Computed values

hexagonal La3NiBSe7 [P63, no. 173] was studied in DFT-r2SCAN, where its net spin moment equals 0.00 μB/atom. Within r2SCAN+rVV10 with HSE06 band edges, Mg substituting for In in monoclinic BiInTeS2 [P21/m, no. 11] (in the growth that favours it most) is found to have a defect formation energy with E_F halfway between the VBM and CBM of 0.62 eV. monoclinic BaAl4O7 [C2/c, no. 15] was studied in DFT-r2SCAN, where its conduction-band effective mass at 26° from the a axis equals 0.42 m_e, its effective electron mass at 26° to the ab-plane normal equals 0.45 m_e and its m_e* along b equals 0.46 m_e. Within DFT-r2SCAN, orthorhombic Ca2GaRhO5 [Cmc21, no. 36] (at 600 K) is found to have a κ_L ∥ a (within one 100 nm grain) of 5.6 W/m·K, a phonon thermal conductivity in the b direction inside one 100 nm grain of 1.9 W/m·K and an intragrain lattice thermal conductivity along c for a grain size of 100 nm of 1.8 W/m·K. Within r2SCAN shifted to the HSE06 gap, Na4PrPu3S8 [R-3m] (remark: 4f levels left out) is found to have a calculated E_onset − E_g of 0.02 eV, a direct-transition absorption onset at α = 10 × 10⁴ cm⁻¹ of 2.76 eV, a coefficient of direct absorption for 589 nm light of 0.00 per μm and an ideal solar cell efficiency η (thickness L = 0.5 μm, direct absorption) of 15.3 %. Ga4GeSe7 [Pc] was studied in r2SCAN+rVV10, where its ΔH_f equals -0.60 eV atom⁻¹. amorphous silicon lanthanum strontium oxide (Si0.71La0.19Sr0.1O1.805) was studied in r2SCAN+rVV10 (remark: a learned potential made the glass), where its harmonic phonon specific heat at 500 K equals 0.683 J/g·K and its harmonic phonon specific heat at 600 K equals 0.721 J/g·K. monoclinic Mn4CrTe8 [C2/m, no. 12] was studied in r2SCAN+rVV10, where its V_zz(Cr) equals -0.42 ×10²¹ V/m², its EFG asymmetry (Cr) equals 0.06, its absolute value of eQV_zz/h at the chromium nucleus equals 1.51 MHz and its highest-frequency Cr NQR line equals 0.756 MHz. Within BEEF-vdW, rhombohedral PbCdSTe [R3m, no. 160] (remark: without LO-TO splitting) is found to have a highest optical phonon frequency at Γ of 210 cm⁻¹. Zn substituting for Cu in LaCu4Ga [F-43m] (1 in 16) was studied in DFT-PBEsol, where its calculated energy gap between occupied and unoccupied states equals 0.000 eV. rhombohedral Fr4NaCl5 [R-3m, no. 166] was studied in r2SCAN+rVV10, where its ΔH_f equals -2.16 eV atom⁻¹. Within r2SCAN+rVV10 shifted to the HSE06 gap, trigonal Cs3SrMg2Cl9 [P-3m1, no. 164] is found to have a long-wavelength refractive index of 1.69, a high-frequency dielectric constant of 2.87, a refractive index at a wavelength of 589 nm of 1.71, an optical anisotropy Δn in the long-wavelength limit of 0.001, an optical anisotropy Δn (589 nm) of 0.001 and an Abbe number V_d of 49.